Simulation summary

[DFT (r2SCAN)] Cu1 S7 Si1 Sm3 (No. 173) (remark: 4f levels left out): energy above hull = 0.0 meV/atom, density = 5.06 g/cm³ [observed: density = 5.143 g/cm³ (hexagonal, calculated from X-ray cell)]
[DFT (PBEsol)] Cs3RbLi2P2 (Pm), -1.5% uniaxial strain along [100]: lowest optical phonon at the zone centre (negative if imaginary) = 38.60 cm⁻¹
[DFT (r2SCAN)] Al1 Cu1 Ni1 Pd1 (No. 119): electrons per atom (filled shells, Al 3p) = 2.4, band centre from the Fermi level (filled shells, Al 3p) = -4.01 eV
[DFT (r2SCAN)] Fe2NiB2 (Cmmm): volume = 8.7 Å³ per atom
[DFT (r2SCAN)] Ba4 Hf1 O12 Ti3 (No. 107), Ba 3d core level, reference: barium, in space group 229: binding energy from the valence band top = 777.49 eV, binding energy shift = -3.01 eV, initial state part of the shift = -4.76 eV, screening part of the shift = 1.75 eV
[DFT (r2SCAN)] Sn1 Ta3(221) surface (No. 223): surface energy = 2.17 J/m²
[DFT (r2SCAN)] B4 Rh1 Yb1 (No. 55): formation energy = -0.61 eV per atom
[DFT (r2SCAN)] Au1 Ca1 Sn1 (No. 62): resistivity times mean free path along worst axis = 46.2 ×10⁻¹⁶ Ω m²
[r2SCAN+rVV10] Cl15 Ni1 Th6 (No. 229): electrons per atom (filled shells, Cl 3p) = 5.3, band centre from the Fermi level (filled shells, Cl 3p) = -5.69 eV
[DFT (r2SCAN)] orthorhombic copper zinc silicon selenide: band gap at 300 K in r2SCAN = 0.81 eV [observed: band gap = 2.2 eV (orthorhombic, wurtzite-derived)]
[DFT (r2SCAN)] Co1 Fe3 (No. 11): site moments (Co) = 2.03 μB
[hybrid DFT (HSE06)] Ca2 Ir1 O6 Rh1 (No. 12): sizes of the largest moments within atomic spheres (Ir) = 0.61 μB, sizes of the largest moments within atomic spheres (Rh) = 0.34 μB, sizes of the largest moments within atomic spheres (O) = 0.16 μB
[hybrid DFT (HSE06)] Ag1 K2 Sb1 (No. 63), Sr substitutional on Ag (Sr_Ag) (remark: further charges may be stable): transition level above valence band (+1/0) = 1.37 eV, transition level below conduction band (+1/0) = 0.33 eV
[DFT (r2SCAN)] Au1 Fe3 O1 (No. 63): nearest neighbours (Fe–O) = 2.04 Å, nearest neighbours (Fe–Au) = 2.61 Å
[DFT (r2SCAN)] As1 Br1 Cs1 F3 (No. 2): electrons per atom (filled shells, Cs 5p) = 6.0, band centre from the valence band top (filled shells, Cs 5p) = -6.46 eV, electrons per atom (filled shells, As 4s) = 1.6, band centre from the valence band top (filled shells, As 4s) = -7.72 eV, electrons per atom (filled shells, As 4p) = 1.4, band centre from the valence band top (filled shells, As 4p) = -4.77 eV
[hybrid DFT (HSE06)] Ba3 Ge2 Mn1 O8 (No. 164): sizes of the largest moments within atomic spheres (Mn) = 4.28 μB
[DFT (LDA)] Ag4 Al3 (No. 71), under biaxial strain of -2% in the (001) plane: density of states within about 0.2 eV of the Fermi level = 0.251 states/eV per atom
[hybrid DFT (HSE06)] Sr2MgAs2 (Cmc21), O on As's site, site 4a at 0 0.17 0.73: transition level above valence band (+1/0) = 1.41 eV, transition level below conduction band (+1/0) = 0.43 eV, transition level above valence band (0/-1) = 1.73 eV, transition level below conduction band (0/-1) = 0.12 eV
[SG4] Ba4PtAg2 (C2/m), (110) surface, 9.0 Å film: work function = 2.24 eV
[DFT (r2SCAN)] Al1 Ca1 Mg1 Y1 (No. 216): states at the Fermi level = 0.41 per eV per atom
[r2SCAN with hybrid band edges] a-Si0.9Pr0.1O1.95/GaN (remark: a learned potential made the glass; 4f levels left out): hole barrier = 2.134 eV
[r2SCAN+rVV10 with HSE06 band edges] AgCu2TaSe4 (P-42m), Se vacancy: transition level above valence band (+1/0) = 0.05 eV, transition level below conduction band (+1/0) = 2.26 eV, transition level above valence band (0/-1) = 1.88 eV, transition level below conduction band (0/-1) = 0.43 eV
[DFT (r2SCAN)] Cu5 Pd6 Y1 (No. 65): volume = 14.4 Å³ per atom
[DFT (r2SCAN)] Ir1 Sb1 Sc4 (No. 11): resistivity times mean free path along worst axis = 43.2 ×10⁻¹⁶ Ω m², spin polarisation of current = 21 %